Computed values

GGA-PBEsol gives monoclinic ordered Sn₀.₅Ge₀.₅Pb₂ [Cm] a cell volume V (12 atoms) of 437.3 Å³. PBE+D3(BJ) predicts that 1T-SnSe₂ [P3̄m1] has a cell volume V (Z = 1) of 76.77 Å³ and a volume per atom of 25.59 Å³. r²SCAN gives cubic Cd₇Pt₃ [Im3̄m] a cell volume V of 850.8 Å³ and a number of atoms in the cell of 40. CHGNet 0.3.0+D3(BJ) (machine-learned potential) predicts that tetragonal MnKRbF₄ [I4mm] has a cell volume V of 244.2 Å³, a number of atoms in the cell of 14 and a volume per atom of 17.44 Å³. GGA-PBEsol gives orthorhombic Ni₂MnLu₂ [Immm] a cell volume V (Z = 2) of 167.4 Å³. DFT-LDA gives monoclinic GaBAsSb [Cc] a cell volume V (16 atoms) of 311.9 Å³ and a volume per atom of 19.49 Å³. r²SCAN+rVV10 predicts that hexagonal MnAg₂Se₃S [P6₃/mmc] has a cell volume V of 302.8 Å³, a number of formula units Z of 2 and a volume per atom of 21.63 Å³. r²SCAN+rVV10 gives LiSi2BO6 [C2/c] a cell volume V of 436.4 Å³ and a number of formula units Z of 4. GGA-PBE gives trigonal VTiHfN₃ [P3m1] (remark: doubtful) a cell volume V of 60.40 Å³ and a number of atoms in the cell of 6. GGA-PBEsol predicts that rhombohedral Co₇Mo₃Ti₃ [R3m] has a cell volume V (hexagonal axes, Z = 3) of 479.1 Å³. PET-OMAD-S (machine-learned potential) predicts that tetragonal AlCuIr₂ [P4/mmm] has a cell volume V of 51.88 Å³, a number of atoms in the cell of 4 and a volume per atom of 12.97 Å³. SevenNet-l3i5 (machine-learned potential) predicts that InGaPSb [R3m] has a cell volume V (hexagonal axes) of 338.6 Å³ and a number of atoms in the cell of 12. GGA-PBE predicts that hexagonal Lu₂BeP₂S [P6̄m2] has a cell volume V (6 atoms) of 143.2 Å³. r²SCAN gives orthorhombic CuPF₇ [Imma] a cell volume V (36 atoms) of 466.2 Å³ and a volume per atom of 12.95 Å³. GGA-PBEsol gives Ir4As4TeS3 [R3] a cell volume V (hexagonal axes, 36 atoms) of 613.4 Å³. HSE predicts that BaAu2P4 [Fddd] has a cell volume V (Z = 8) of 1311 Å³. GGA-PBE predicts that rhombohedral HgGeSbBi [R3m] has a cell volume V (hexagonal axes, 12 atoms) of 423.6 Å³. DFT-LDA gives CdZnTe2 [P3m1] a cell volume V (4 atoms) of 121.4 Å³ and a volume per atom of 30.36 Å³. r²SCAN+rVV10 predicts that rhombohedral NbTaAg₂O₆ [R3] has a cell volume V (hexagonal axes) of 361.5 Å³ and a number of formula units Z of 3. r²SCAN+U predicts that mullite-type Ga₂Fe₂Bi₂O₉ has a cell volume V of 403.2 Å³ and a number of formula units Z of 2. GGA-PBEsol gives trigonal Al₄Ga₂P₅As [P3m1] a cell volume V of 248.9 Å³, a number of atoms in the cell of 12 and a volume per atom of 20.74 Å³. r²SCAN+rVV10 gives tetragonal Be₂TeSe [P4̄m2] a cell volume V of 78.72 Å³ and a number of formula units Z of 1. r²SCAN predicts that triclinic GaZnYO₄ [P1̄] has a cell volume V of 516.6 Å³ and a number of formula units Z of 6. PET-MAD-S 1.6 (machine-learned potential) gives ScIn2BN4 [Pm] a cell volume V of 101.9 Å³, a number of atoms in the cell of 8 and a volume per atom of 12.74 Å³.